Simulation summary

Calculations on BaBi2O6 in P-31m with DFT-r2SCAN yield a volume of the unit cell of 157.6 Å³, a number of formula units Z of 1 and a volume per atom of 17.51 Å³.

With DFT (LDA), we obtain for LaCuP in P63/mmc a volume of the unit cell (Z = 2) of 113.2 Å³.

With AM05, we obtain for antifluorite Mg$_2$Sn a volume of the unit cell of 307.7 Å³, a number of atoms in the cell of 12 and a volume per atom of 25.64 Å³.

Calculations on tetragonal Ti$_2$CoPt in P4/mmm with DFT-r2SCAN yield a volume of the unit cell of 57.60 Å³ and a number of atoms in the cell of 4.

With GFN1-xTB (tight binding), we obtain for trigonal Ga$_7$YP$_8$ in P3m1 a volume of the unit cell (Z = 1) of 362.5 Å³.

With DFT-r2SCAN, we obtain for triclinic Y$_3$CuS$_6$ in P$\bar{1}$ a volume of the unit cell of 222.1 Å³ and a number of formula units Z of 1.

With DFT-r2SCAN, we obtain for CoNi7Cu4 in P-3m1 a volume of the unit cell of 129.6 Å³ and a number of formula units Z of 1.

Calculations on RbAlSiO4 in P63 with DFT-PBE yield a volume of the unit cell (Z = 2) of 219.5 Å³ and a volume per atom of 15.68 Å³.

Calculations on trigonal V$_2$MoO$_6$ in P$\bar{3}$1m with DFT-r2SCAN yield a volume of the unit cell (Z = 1) of 90.53 Å³.

Calculations on B19 TiPd in Pmma with BLYP yield a volume of the unit cell (4 atoms) of 65.72 Å³ and a volume per atom of 16.43 Å³.

With DFT-r2SCAN, we obtain for trigonal ZnGaAsPo in P3m1 a volume of the unit cell (Z = 1) of 107.7 Å³ and a volume per atom of 26.92 Å³.

Calculations on orthorhombic KBiTi$_2$O$_6$ in Pmm2 with r2SCAN+U yield a volume of the unit cell of 130.4 Å³ and a number of atoms in the cell of 10.

With DFT-r2SCAN, we obtain for orthorhombic Ti$_3$Mn$_2$CuO in Imm2 a volume of the unit cell (56 atoms) of 720.7 Å³.

Calculations on CsAs4O6F in P1 with rev-vdW-DF2 yield a volume of the unit cell of 224.2 Å³ and a number of formula units Z of 1.

Calculations on orthorhombic MoMn$_2$B$_4$ in Immm with DFT-r2SCAN yield a volume of the unit cell (Z = 2) of 119.7 Å³.

Calculations on cubic Y$_2$Cu$_6$B in Fm$\bar{3}$m with SevenNet-l3i5 (machine-learned potential) yield a volume of the unit cell of 540.3 Å³ and a number of atoms in the cell of 36.

With MACE-MPA-0+D3(BJ) (machine-learned potential), we obtain for monoclinic RbTl$_2$Tb$_3$S$_6$ in C2/m a volume of the unit cell (Z = 2) of 625.7 Å³.

Calculations on hexagonal Mg$_3$BN$_3$ with PET-OMat-S (machine-learned potential) yield a volume of the unit cell (Z = 2) of 177.4 Å³.

Calculations on tetragonal Ba$_3$Cd$_2$Bi$_3$ in P$\bar{4}$m2 with DFT-PBE yield a volume of the unit cell (8 atoms) of 317.8 Å³.

With DFT-r2SCAN, we obtain for tetragonal FeRuRh$_6$ in P4/mmm a volume of the unit cell of 108.6 Å³ and a number of atoms in the cell of 8.

Calculations on orthorhombic FeMn$_5$Pt$_4$ in Amm2 with PET-OMat-S (machine-learned potential) (remark: doubtful: it relaxed to a cell whose proportions differ from the given one's by over 8%) yield a volume of the unit cell (20 atoms) of 273.5 Å³.

With DFT-r2SCAN, we obtain for half-Heusler TiPdGe a volume of the unit cell (12 atoms) of 207.6 Å³.

Calculations on monoclinic Ca$_4$Cu$_2$SbAsBi$_2$ in Cm with PET-MAD-S 1.6 (machine-learned potential) yield a volume of the unit cell of 530.9 Å³, a number of formula units Z of 2 and a volume per atom of 26.54 Å³.

Calculations on L21 FeCo$_2$Ga with BEEF-vdW yield a volume of the unit cell of 188.5 Å³ and a number of atoms in the cell of 16.

Calculations on NbIn5Al in P4/mmm with DFT-r2SCAN yield a volume of the unit cell of 167.3 Å³, a number of atoms in the cell of 7 and a volume per atom of 23.90 Å³.

Calculations on Cd5STe4 in R-3m with DFT-r2SCAN yield a volume of the unit cell (hexagonal axes) of 797.5 Å³ and a number of formula units Z of 3.

Calculations on Al in P6/mmm with SOGGA yield a volume of the unit cell (1 atom) of 18.16 Å³ and a volume per atom of 18.16 Å³.

Calculations on Mg2Sn2As3P in C2 with r2SCAN+rVV10 yield a volume of the unit cell (16 atoms) of 426.9 Å³ and a volume per atom of 26.68 Å³.

Calculations on beta-cristobalite SiO$_2$ in I$\bar{4}$2d with PBEsol+D3(BJ) yield a volume of the unit cell of 172.8 Å³ and a number of formula units Z of 4.

Calculations on LiLuF4 in I41/a with PET-MAD-S 1.6+D3(BJ) (machine-learned potential) yield a volume of the unit cell (24 atoms) of 270.7 Å³.

With PET-OMat-S (machine-learned potential), we obtain for monoclinic TiSiO$_4$ in P2$_1$/c a volume of the unit cell (12 atoms) of 111.5 Å³.

With r2SCAN+rVV10, we obtain for 3R-Ta$_2$CS$_2$ in R$\bar{3}$m a volume of the unit cell (hexagonal axes) of 240.0 Å³ and a number of formula units Z of 3.